{"compound": "cubic GeTe(100) covered by Ni3P(110)", "method": "r2SCAN+rVV10", "shortest distance across [Å]": 2.36, "interface dipole [eV]": 0.56}